Calculated properties

MgZrPd2 (space group Fm-3m) by GGA-PBEsol => cell volume V 271.4 Å³, number of atoms in the cell 16